Calculated properties

[r²SCAN + SOC] tetragonal VFeIr6 [P4/mmm]: orbital moments (spins along c, Fe) = 0.080 μB, orbital moments (spins along a, Fe) = 0.078 μB
[r²SCAN+rVV10] C11H14N4O9Zn [P-1]: electron density of states mass = 9.5 m_e, effective density of conduction states at 300 K = 7.3e+20 per cm³, distance to the next conduction band = 0.02 eV, hole density of states mass = 17 m_e, effective density of valence states at 300 K = 1.8e+21 per cm³, distance to the next valence band = 0.06 eV